DFT results

| crystal | symmetry | method | reflectance at 589 nm [%] | refractive index at 589 nm | extinction coefficient at 589 nm | refractive index at 193 nm | extinction coefficient at 193 nm |
|---|---|---|---|---|---|---|---|
| Al6W2Ti | C222, No. 21 | OFR2 | 46.27 | 2.570 | 2.528 | 1.828 | 3.251 |